DFT results

Q: What does r2SCAN with HSE06 band edges give for La_{Ta} in monoclinic lanthanum tantalate (remark: further charges may be stable)?
A: The zero phonon line (electron capture at charge -1) is 3.64 eV, the relaxation energy (electron capture at charge -1) is 1.57 eV, the mean phonon energy (electron capture at charge -1) is 65 meV, the lower bound on the Huang Rhys factor (electron capture at charge -1) is 24.2, the classical barrier to nonradiative capture (electron capture at charge -1) is 0.68 eV and the emission peak if radiative (electron capture at charge -1) is 2.07 eV.

Q: What does r2SCAN with HSE06 band edges give for Ce_{Li} in monoclinic lithium orthoborate [P21/c] (site multiplicity 4, Wyckoff letter e, coordinates 0.01 0.23 0.48) (remark: further charges may be stable)?
A: The zero phonon line (hole capture at charge +1) is 4.64 eV, the relaxation energy (hole capture at charge +1) is 1.35 eV, the mean phonon energy (hole capture at charge +1) is 94 meV, the lower bound on the Huang Rhys factor (hole capture at charge +1) is 14.4, the classical barrier to nonradiative capture (hole capture at charge +1) is 1.99 eV and the emission peak if radiative (hole capture at charge +1) is 3.28 eV.

Q: What does r2SCAN+rVV10 with HSE06 band edges give for As on Si's site in SiSe2 [P21/c] (site 4e at 0.36 0.2 0.36)?
A: The zero phonon line (hole capture at charge -1) is 1.62 eV, the relaxation energy (hole capture at charge -1) is 0.39 eV, the mean phonon energy (hole capture at charge -1) is 28 meV, the classical barrier to nonradiative capture (hole capture at charge -1) is 0.96 eV, the emission peak if radiative (hole capture at charge -1) is 1.23 eV and the emission width at 300 K (hole capture at charge -1) is 0.35 eV.

Task: estimate the DD-RSH-CAM result for H_{Se} in 2H-tungsten diselenide.
Answer: zero phonon line (hole capture at charge -1) 1.09 eV, relaxation energy (hole capture at charge -1) 0.24 eV, mean phonon energy (hole capture at charge -1) 55 meV, classical barrier to nonradiative capture (hole capture at charge -1) 0.78 eV, emission peak if radiative (hole capture at charge -1) 0.86 eV and emission width at 300 K (hole capture at charge -1) 0.30 eV

Task: estimate the r2SCAN+rVV10 with HSE06 band edges result for Br_{S} in monoclinic bismuth disulfide [C2/m] (lattice site 4i, frac. coords [0.16, 0, 0.84]).
Answer: zero phonon line (hole capture at charge -1) 0.90 eV, relaxation energy (hole capture at charge -1) 0.48 eV, mean phonon energy (hole capture at charge -1) 20 meV, lower bound on the Huang Rhys factor (hole capture at charge -1) 23.6, classical barrier to nonradiative capture (hole capture at charge -1) 0.09 eV and emission peak if radiative (hole capture at charge -1) 0.42 eV

Q: What does r2SCAN+rVV10 with HSE06 band edges give for Zr_{La} in orthorhombic SrLaAgSe2S [Cmcm] (remark: further charges may be stable)?
A: The zero phonon line (hole capture at charge 0) is 1.71 eV, the relaxation energy (hole capture at charge 0) is 0.38 eV, the mean phonon energy (hole capture at charge 0) is 19 meV, the lower bound on the Huang Rhys factor (hole capture at charge 0) is 19.6, the classical barrier to nonradiative capture (hole capture at charge 0) is 1.17 eV and the emission peak if radiative (hole capture at charge 0) is 1.33 eV.

Q: What does r2SCAN with HSE06 band edges give for Li_{Zn} in triclinic ZnGa3ON3 [P1] (crystallographic site 1a located at 0.16, 0.82, 0.25) (remark: further charges may be stable)?
A: The zero phonon line (electron capture at charge 0) is 1.87 eV, the relaxation energy (electron capture at charge 0) is 0.65 eV, the mean phonon energy (electron capture at charge 0) is 56 meV, the lower bound on the Huang Rhys factor (electron capture at charge 0) is 11.5, the classical barrier to nonradiative capture (electron capture at charge 0) is 0.57 eV and the emission peak if radiative (electron capture at charge 0) is 1.22 eV.

Q: What does r2SCAN with HSE06 band edges give for V_{Ga} in monoclinic calcium gallate (site multiplicity 4, Wyckoff letter e, coordinates 0.3 0.1 0.89) (remark: further charges may be stable)?
A: The zero phonon line (hole capture at charge -3) is 2.73 eV, the relaxation energy (hole capture at charge -3) is 1.05 eV, the mean phonon energy (hole capture at charge -3) is 31 meV, the lower bound on the Huang Rhys factor (hole capture at charge -3) is 34.1, the classical barrier to nonradiative capture (hole capture at charge -3) is 0.67 eV and the emission peak if radiative (hole capture at charge -3) is 1.68 eV.

Q: What does r2SCAN with HSE06 band edges give for Al_{Nb} in monoclinic BaAlNbO5 [C2/c]?
A: The zero phonon line (electron capture at charge -1) is 2.49 eV, the relaxation energy (electron capture at charge -1) is 1.13 eV, the mean phonon energy (electron capture at charge -1) is 67 meV, the lower bound on the Huang Rhys factor (electron capture at charge -1) is 16.8, the classical barrier to nonradiative capture (electron capture at charge -1) is 0.41 eV and the emission peak if radiative (electron capture at charge -1) is 1.37 eV.

Task: estimate the r2SCAN with HSE06 band edges result for V_{O} in orthorhombic titanium oxysulfate [Pnma] (crystallographic site 4a located at 0, 0, 0) (remark: further charges may be stable; The perfect crystal gains by a distortion that a defect or a carrier set off in another calculation, so it is probably unstable at 0 K, and these numbers are for the undistorted form).
Answer: zero phonon line (hole capture at charge +1) 2.61 eV, relaxation energy (hole capture at charge +1) 1.08 eV, mean phonon energy (hole capture at charge +1) 109 meV, lower bound on the Huang Rhys factor (hole capture at charge +1) 9.8, classical barrier to nonradiative capture (hole capture at charge +1) 0.55 eV and emission peak if radiative (hole capture at charge +1) 1.54 eV

Q: What does r2SCAN+rVV10 with HSE06 band edges give for Br on Te's site in hexagonal GaTe [P63/mmc]?
A: The zero phonon line (hole capture at charge -1) is 0.47 eV, the relaxation energy (hole capture at charge -1) is 0.34 eV, the mean phonon energy (hole capture at charge -1) is 14 meV and the classical barrier to nonradiative capture (hole capture at charge -1) is 0.01 eV.

Q: What does r2SCAN+rVV10 with HSE06 band edges give for La on Ba's site in Ba2TiS4 [P21/m] (site 2e at 0.21 0.25 0.04) (remark: further charges may be stable)?
A: The zero phonon line (hole capture at charge 0) is 2.51 eV, the relaxation energy (hole capture at charge 0) is 0.49 eV, the mean phonon energy (hole capture at charge 0) is 30 meV, the lower bound on the Huang Rhys factor (hole capture at charge 0) is 16.3, the classical barrier to nonradiative capture (hole capture at charge 0) is 2.09 eV and the emission peak if radiative (hole capture at charge 0) is 2.02 eV.

Task: estimate the r2SCAN with HSE06 band edges result for Se on Sb's site in orthorhombic ZnSb [Pbca].
Answer: zero phonon line (hole capture at charge -3) 0.33 eV, relaxation energy (hole capture at charge -3) 0.15 eV, mean phonon energy (hole capture at charge -3) 14 meV, lower bound on the Huang Rhys factor (hole capture at charge -3) 10.9 and classical barrier to nonradiative capture (hole capture at charge -3) 0.05 eV

Q: What does r2SCAN+rVV10 with HSE06 band edges give for O vacancy in Ba2OSe [Pmn21] (remark: further charges may be stable)?
A: The zero phonon line (electron capture at charge +2) is 1.66 eV, the relaxation energy (electron capture at charge +2) is 0.54 eV, the mean phonon energy (electron capture at charge +2) is 21 meV, the lower bound on the Huang Rhys factor (electron capture at charge +2) is 26.4 and the emission peak if radiative (electron capture at charge +2) is 1.12 eV.

Q: What does r2SCAN with HSE06 band edges give for Bi_{i} in orthorhombic BVO?
A: The zero phonon line (electron capture at charge +5) is 2.48 eV, the relaxation energy (electron capture at charge +5) is 0.86 eV, the mean phonon energy (electron capture at charge +5) is 61 meV, the lower bound on the Huang Rhys factor (electron capture at charge +5) is 14.3 and the emission peak if radiative (electron capture at charge +5) is 1.61 eV.

Q: What does r2SCAN with HSE06 band edges give for Ni on Zn's site in brannerite-type ZnV2O6 [C2/m]?
A: The zero phonon line (electron capture at charge +1) is 2.76 eV, the relaxation energy (electron capture at charge +1) is 0.75 eV, the mean phonon energy (electron capture at charge +1) is 75 meV, the emission peak if radiative (electron capture at charge +1) is 2.01 eV and the emission width at 300 K (electron capture at charge +1) is 0.59 eV.